Computed values

CdSe (space group P6₃mc, no. 186), electron carriers by HSE06 + spin-orbit coupling → Seebeck coefficient at 600 K (doping 1e+18 per cm³) -309 μV/K, Seebeck coefficient at 600 K (doping 1e+19 per cm³) -135 μV/K